Simulation summary

Within GGA-PBEsol, MnP-type palladium monosilicide (space group No. 62) is found to have a unit cell volume (8 atoms) of 116.2 Å³.
Within r²SCAN, InAl4As4Bi (space group No. 160) is found to have a volume of the unit cell (hexagonal axes) of 769.7 Å³ and a number of atoms in the cell of 30.
NbIrCo (space group No. 194) was studied in HSE, where its unit cell volume (6 atoms) equals 81.51 Å³ and its volume per atom equals 13.59 Å³.
HfV2N (space group No. 129) was studied in HSE12s, where its unit-cell volume equals 100.7 Å³, its number of formula units Z equals 2 and its volume per atom equals 12.59 Å³.
Within SCAN+rVV10, WCr2 (space group No. 227) is found to have a conventional cell volume (Z = 8) of 302.6 Å³.
Ge6W8Mo3As6Te6Se2S14 (space group No. 143) was studied in r²SCAN+rVV10, where its volume of the conventional unit cell (Z = 1) equals 981.4 Å³ and its volume per atom equals 21.81 Å³.
Within GGA-PBEsol, CsGaRe2O6 (space group No. 123) is found to have a unit-cell volume of 133.3 Å³ and a number of formula units Z of 1.
Within Stillinger-Weber (force field), elemental silicon-III is found to have a unit-cell volume of 286.4 Å³ and a number of atoms in the cell of 16.
Within revPBE+D3, α-stannous selenide is found to have a unit cell volume of 204.5 Å³, a number of atoms in the cell of 8 and a volume per atom of 25.56 Å³.
Within r²SCAN+U, Ba2Ag2VF12 (space group No. 2) is found to have a unit cell volume (Z = 1) of 252.8 Å³ and a volume per atom of 14.87 Å³.
SrNi2Al3 (space group P6/mmm) was studied in GGA-PBEsol, where its volume of the conventional unit cell equals 101.2 Å³, its number of formula units Z equals 1 and its volume per atom equals 16.86 Å³.
NdMnGe (space group No. 129) was studied in r²SCAN (remark: not the ground state; doubtful), where its unit cell volume (Z = 2) equals 135.7 Å³.